Computed values

Formula  Symmetry  Method  ZPE (HSE06) [meV/atom]  Vibrational contribution to the entropy at T = 298 K at the HSE06 level [J/(mol K)]  Isochoric phonon heat capacity at 298 K (harmonic, HSE06 hybrid functional) [J/(mol K)]
Mg2CdAs2  #142  harmonic phonons in HSE06 (as a correction to r2SCAN's)  31.0  175.5  117.0